Simulation summary

γ-GaSe in R3m / HSE06+D3 / unit cell volume (hexagonal axes, Z = 6) 298.9 Å³